Calculations on Am₂ON [R3̄m] with r2SCAN yield a mean Bader effective charge QB of Am of 1.54 e, a mean Bader effective charge QB of O of -1.38 e and a mean Bader effective charge QB of N of -1.70 e.